Task: estimate the r2SCAN+rVV10 result for Sb3Te2 (P-3m1) (wavelength: 633, thickness: 10) (remark: only rough, in a semimetal).
Answer: ratio of the two largest principal plasma energies (smaller/larger) 1